Computed values

PBEsol predicts that monoclinic Co2V3 in C2/c has a conventional cell volume (20 atoms) of 234.4 Å³.